## ZrH2(112) deposited on cubic CdS(110)
r2SCAN+rVV10 results
closest atomic contact across the interface: 2.39 Å
interface dipole: -1.47 eV

## MgGeP2(001) deposited on cubic CdS(100)
r2SCAN+rVV10 results
minimum atom–atom separation across the interface: 2.35 Å

## Cr(100) deposited on B4C(010)
r2SCAN+rVV10 results
closest atomic contact across the interface: 1.86 Å

## NiGe(101) deposited on TaRuSb(110)
r2SCAN+rVV10 results
closest atomic contact across the interface: 2.45 Å
interface dipole: 0.61 eV

## AuSn(10-11) deposited on MgO(100)
r2SCAN+rVV10 results
closest atomic contact across the interface: 2.43 Å

## ZnGa2O4(100) deposited on InGaO3(11-20), fit 2
r2SCAN+rVV10 results
closest atomic contact across the interface: 1.83 Å
interface dipole: 1.40 eV

## Li2O(111) deposited on Si(100)
r2SCAN+rVV10 results
closest atomic contact across the interface: 1.71 Å
interface dipole: -3.96 eV

## R-3m As(0001) on R-3m MgAl2Se4(0001)
r2SCAN+rVV10 results
closest atomic contact across the interface: 3.85 Å
interface dipole: 0.23 eV

## Ag3Sn(100) deposited on CaCN2(01-12)
r2SCAN+rVV10 results
closest atomic contact across the interface: 2.44 Å
interface dipole: 1.17 eV

## Pd4Se(100) deposited on Ba3V2O8(01-12)
r2SCAN+rVV10 results
closest atomic contact across the interface: 2.04 Å
interface dipole: 1.55 eV

## B(10-11) deposited on AlPO4(0001)
r2SCAN+rVV10 results
closest atomic contact across the interface: 1.48 Å

## TiAl(101) deposited on YOF(0001)
r2SCAN+rVV10 results
closest atomic contact across the interface: 2.10 Å
interface dipole: 1.50 eV